First-principles data

NiIn3 in Cm by RPBE (remark: on (001)) => Cdl (RPBE) 19.2 μF/cm², RPBE potential of zero charge U_PZC -1.00 V